Calculated properties

Sr₃Al₂N₄ (#52), positive charge carriers (holes) by r2SCAN with spin–orbit coupling -> S (900 K, doping 1e+18 cm⁻³) 776 μV K⁻¹, S (900 K, doping 1e+19 cm⁻³) 578 μV K⁻¹, S (900 K, doping 1e+20 cm⁻³) 379 μV K⁻¹, S (900 K, doping 1e+21 cm⁻³) 175 μV K⁻¹
Sr₃Mg₂Zn₉ (#71) by r2SCAN -> Sr 4d PDOS at E_F (states/eV/Sr atom) 0.72, Zn 3d PDOS at E_F (states/eV/Zn atom) 0.005
Hf₃TiTa₄Ge₄ (#107) by PET-OMAD-S (machine-learned potential) -> E_f -0.57 eV/atom
LiMgScBr₆ (#163) by r2SCAN+rVV10 -> mean Li Bader volume 4.1 Å³, mean Mg Bader volume 5.8 Å³, mean Sc Bader volume 10.3 Å³, mean Br Bader volume 36.0 Å³
ZrRhAs (#216) by r2SCAN -> d_NN(Rh–As) 2.63 Å, d_NN(Zr–Rh) 2.63 Å
(SF₃)(BF₄) (#62), (101) surface plane by r2SCAN -> surface ionization energy 8.94 eV
CdC₂O₂N₂H₆I₂ (#2) by r2SCAN -> electronic dielectric permittivity ε_el (r2SCAN meta-GGA) 3.16
TiRhPtCu (Pmmm) by r2SCAN -> single-crystal elastic constant C11 314 GPa, single-crystal elastic constant C12 187 GPa, single-crystal elastic constant C13 180 GPa, single-crystal elastic constant C22 324 GPa, single-crystal elastic constant C23 161 GPa, single-crystal elastic constant C33 330 GPa
Sc₄CoNi₃ (#123) by r2SCAN -> ρλ along the worst axis 50.4 ×10⁻¹⁶ Ω m²
Cu₁₂SnVAs₂S₁₆ (#121) by r2SCAN -> bulk modulus 83 GPa
Pm-3n W(110) on I-42d AgAlTe2(110) by r2SCAN+rVV10 with HSE06 band edges (remark: this method failed a lab check: a barrier's change between two metals on one substrate) -> n-SBH 1.26 eV, p-SBH 0.70 eV
Zr4CoNi (I422) by PBEsol -> calculated electronic band gap 0.00 eV